Ti4In2BN in P-3m1, trigonal was studied in r2SCAN, where its reflectance at 450 nm equals 49 %, its reflectance at 550 nm equals 52 %, its reflectance at 633 nm equals 51 % and its reflectance at 650 nm equals 53 %.
CaMn2(P2O7)2 in P1, triclinic was studied in r2SCAN+U shifted to the HSE06 gap, where its photon energy hν at the 1 per micron onset of direct absorption equals 3.06 eV, its computed absorption onset relative to the band gap equals 0.15 eV, its photon energy hν at the 10 per micron onset of direct absorption equals 5.11 eV, its optical absorption coefficient for vertical transitions at a wavelength of 589 nm equals 0.00 per μm and its ideal solar conversion efficiency of a 0.5 micron thick PV cell without phonon-assisted absorption equals 3.9 %.
cubic PbSe(110) on top of olivine-type BeAl2O4(010) was studied in r2SCAN+rVV10, where its work of separation equals 0.539 J/m^2, its shortest distance across the interface equals 2.47 Å and its interface dipole potential equals -0.199 eV.
Within r2SCAN+rVV10 with HSE06 band edges, tetragonal PbF4(001) grown on rhombohedral CaPtF6(11-20) is found to have a VBM of PbF4 relative to CaPtF6 of -2.21 eV and a CBM of PbF4 relative to CaPtF6 of -3.10 eV.
C15 YCo2 was studied in r2SCAN, where its principal component of the electric field gradient at the yttrium site equals 0.00 ×10²¹ V/m², its principal component of the electric field gradient at the cobalt site equals -3.27 ×10²¹ V/m², its asymmetry parameter of the electric field gradient at Co equals 0.00, its unsigned quadrupole coupling constant (QCC) of Co equals 33.2 MHz and its highest pure quadrupole resonance frequency of cobalt equals 7.11 MHz.
the lanthanum rhodium arsenide LaRh2As in Cmcm, orthorhombic was studied in r2SCAN+rVV10, where its modulus of rigidity equals 53 GPa and its elastic modulus equals 143 GPa.
TaNiIr intermetallic in Cmcm, orthorhombic was studied in r2SCAN, where its N(E_F) including spin-orbit coupling equals 0.54 per eV per atom and its atomisation energy per atom including spin-orbit effects equals 6.67 eV per atom.
Within r2SCAN, LiLa2Rh4As3 in P-4m2 is found to have a principal component of the electric field gradient at the lithium site of 0.08 ×10²¹ V/m², an asymmetry parameter of the electric field gradient at Li of 0.00, an unsigned quadrupole coupling constant (QCC) of Li of 0.074 MHz, a highest pure quadrupole resonance frequency of lithium of 0.037 MHz, a principal component of the electric field gradient at the lanthanum site of -5.56 ×10²¹ V/m² and an asymmetry parameter of the electric field gradient at La of 0.12.
the aluminum carbide Al6C5 in C2/m, monoclinic was studied in r2SCAN, where its net magnetic moment μ equals 0.00 μB/atom.
ZrPd2Pt5 in I4/mmm was studied in PBEsol + SOC, where its maximum phonon energy equals 27 meV.
Within r2SCAN+rVV10, In-Sn-Zn-O glass (cation ratio In:Sn:Zn = 39:39:22) (remark: a learned potential made the glass) is found to have a k_min(300 K) in the Cahill-Pohl model of 0.94 W/mK, a Cahill–Pohl κ_min(T → ∞) of 1.1 W/mK, a v_L of 5.18 km/s and a transverse sound velocity of 2.60 km/s.
Within HSE06, the potassium silver zinc chloride KAgZnCl5 in C2/c, monoclinic is found to have a maximum absolute local magnetic moment on Ag (atomic-sphere integration) of 0.35 μB.